| Compound | Symmetry | Theory | Result |
|---|---|---|---|
| Cs2NbF6 | P-3m1 | r2SCAN | shear modulus 11.9 GPa; Young's modulus 31.1 GPa; Poisson ratio 0.30; density 4.53 g/cm³; hydrostatic bulk modulus 25.6 GPa; universal anisotropy index 0.34 |
| Se2S | C2 | r²SCAN+rVV10 | shear modulus 10.1 GPa; Young's modulus 25.8 GPa; Poisson ratio 0.27; density 4.04 g/cm³; hydrostatic bulk modulus 13.3 GPa; universal anisotropy index 9.1 |
| chromium(II) orthosilicate | Fddd | r²SCAN+U | shear modulus 67 GPa; Young's modulus 169 GPa |
| Al2Zn2AgCa | P-3m1 | r2SCAN | shear modulus 35.0 GPa; Young's modulus 88.7 GPa; Poisson ratio 0.27; density 4.82 g/cm³; hydrostatic bulk modulus 60.0 GPa; universal anisotropy index 0.82 |
| Ru3GdB2 | P6/mmm | r2SCAN | shear modulus 99.9 GPa; Young's modulus 262 GPa; Poisson ratio 0.31; density 10.1 g/cm³; hydrostatic bulk modulus 230 GPa; universal anisotropy index 0.22 |
| Sc6AlSn | P4/mmm | r2SCAN | shear modulus 40.8 GPa; Young's modulus 102 GPa; Poisson ratio 0.25; density 3.83 g/cm³; hydrostatic bulk modulus 67.8 GPa; universal anisotropy index 0.66 |
| P3O7 | Pnma | r²SCAN+rVV10 | shear modulus 29 GPa; Young's modulus 72 GPa |
| Pd6ZrSi4 | P-6m2 | r2SCAN | shear modulus 62.0 GPa; Young's modulus 167 GPa; Poisson ratio 0.35; density 8.52 g/cm³; hydrostatic bulk modulus 185 GPa; universal anisotropy index 0.14 |
| GaY2P | Cmcm | r2SCAN | shear modulus 50.6 GPa; Young's modulus 125 GPa; Poisson ratio 0.24; density 4.90 g/cm³; hydrostatic bulk modulus 78.8 GPa; universal anisotropy index 0.40 |
| Sc2Ni9Al | P4/mmm | r2SCAN | shear modulus 84.7 GPa; Young's modulus 218 GPa; Poisson ratio 0.29; density 7.50 g/cm³; hydrostatic bulk modulus 173 GPa; universal anisotropy index 0.72 |
| pyrochlore Mo2Dy2O7 | - | r2SCAN | shear modulus 87 GPa; Young's modulus 229 GPa |
| Hf4InN | P2/m | PBEsol | shear modulus 66 GPa; Young's modulus 170 GPa |
| PtPbO2 | Imma | r2SCAN | shear modulus 22.8 GPa; Young's modulus 63.7 GPa; Poisson ratio 0.40; density 11.7 g/cm³; hydrostatic bulk modulus 97.1 GPa; universal anisotropy index 9.6 |
| RhRuZr2 | P4/mmm | r2SCAN | shear modulus 54.0 GPa; Young's modulus 148 GPa; Poisson ratio 0.37; density 9.18 g/cm³; hydrostatic bulk modulus 183 GPa; universal anisotropy index 0.10 |
| LaBi2Cu2O4Te2 | I4/mmm | r²SCAN+rVV10 | shear modulus 34.1 GPa; Young's modulus 87.3 GPa; Poisson ratio 0.28; density 7.99 g/cm³; hydrostatic bulk modulus 62.4 GPa; universal anisotropy index 0.47 |
| Zn4RuSc | F-43m | r2SCAN | shear modulus 80.5 GPa; Young's modulus 202 GPa; Poisson ratio 0.25; density 7.88 g/cm³; hydrostatic bulk modulus 137 GPa; universal anisotropy index 0.00 |
| GaInTe2 | P63mc | r²SCAN+rVV10 | shear modulus 15 GPa; Young's modulus 37 GPa |
| Ba3SeO6 | R-3 | r2SCAN | shear modulus 25 GPa; Young's modulus 71 GPa |
| AgPtLa2Ge4 | Amm2 | r2SCAN | shear modulus 38.7 GPa; Young's modulus 102 GPa; Poisson ratio 0.32; density 8.31 g/cm³; hydrostatic bulk modulus 91.0 GPa; universal anisotropy index 0.08 |
| SnPdPt2 | P4/mmm | r2SCAN | shear modulus 71.6 GPa; Young's modulus 192 GPa; Poisson ratio 0.34; density 15.8 g/cm³; hydrostatic bulk modulus 204 GPa; universal anisotropy index 0.16 |
| Sillén-type BiBaO2Br | - | r²SCAN+rVV10 | shear modulus 23 GPa; Young's modulus 58 GPa |
| GaCuAgF6 | C2/c | r2SCAN | shear modulus 16.6 GPa; Young's modulus 45.0 GPa; Poisson ratio 0.35; density 4.82 g/cm³; hydrostatic bulk modulus 44.9 GPa; universal anisotropy index 1.2 |
| Pd4Sr2AsP3 | P-4m2 | r2SCAN | shear modulus 36.7 GPa; Young's modulus 98.7 GPa; Poisson ratio 0.35; density 6.87 g/cm³; hydrostatic bulk modulus 106 GPa; universal anisotropy index 0.13 |
| V2OF5 | P1 | r²SCAN+U | shear modulus 42.5 GPa; Young's modulus 87.0 GPa; Poisson ratio 0.02; density 3.54 g/cm³; hydrostatic bulk modulus 24.4 GPa; universal anisotropy index 3.1 |